## Cd4HgS5 (space group R3m)
Stillinger-Weber (force field) results
unit cell volume (hexagonal axes, 30 atoms): 746.8 Å³

## Ag2CdGeS4 (space group I-42m)
r2SCAN meta-GGA results
unit cell volume: 368.2 Å³
number of formula units Z: 2

## La5Al (space group Cmmm)
PET-OMat-S (machine-learned potential) results
unit cell volume: 395.2 Å³
number of atoms in the cell: 12

## rock-salt LuS
GGA-PBE results
unit cell volume (Z = 4): 156.6 Å³
volume per atom: 19.57 Å³

## Co3NiSi8 (space group Cmmm)
MACE-MPA-0 (machine-learned potential) results
unit cell volume (Z = 2): 313.0 Å³

## Ti3N4 (space group R-3m)
r2SCAN+SOC results
unit cell volume (hexagonal axes): 208.0 Å³
number of atoms in the cell: 21

## HfZr2Pt3Zn3 (space group Amm2)
PET-OMat-S (machine-learned potential) results
unit cell volume: 315.9 Å³
number of atoms in the cell: 18

## Ba2MgAg (space group Amm2)
r2SCAN meta-GGA results
unit cell volume: 326.2 Å³
number of formula units Z: 2

## RbLiCdS2 (space group P3m1)
GGA-PBEsol results
unit cell volume (5 atoms): 119.2 Å³

## Ge4S2SeTe (space group P4mm)
LAK results
unit cell volume: 200.9 Å³
number of atoms in the cell: 8

## Cr2Ru3Ir3 (space group Pm)
r2SCAN meta-GGA results
unit cell volume: 108.7 Å³
number of formula units Z: 1

## KAlSiO4 (space group P31c)
r2SCAN meta-GGA results
unit cell volume: 201.3 Å³
number of formula units Z: 2

## BaMgAsH (space group P63mc)
r2SCAN meta-GGA results
unit cell volume (8 atoms): 195.4 Å³

## rutile OsO2
r2SCAN+D3 results
unit cell volume (6 atoms): 63.36 Å³

## LiCo2 (space group Fd-3m)
r2SCAN meta-GGA results
unit cell volume: 300.7 Å³
number of formula units Z: 8
volume per atom: 12.53 Å³

## WTiS4 (space group Imma)
r2SCAN meta-GGA results
unit cell volume: 449.0 Å³
number of atoms in the cell: 24
volume per atom: 18.71 Å³